Simulation summary

MS1 predicts that TaWNb2Co6Al6 (space group I4mm, tetragonal) has a density of states within about 0.4 eV of the Fermi level of 0.652 states/eV per atom, a spin polarisation near the Fermi level of 3.87 % and a largest spin moment on one atom of 1.334 μB.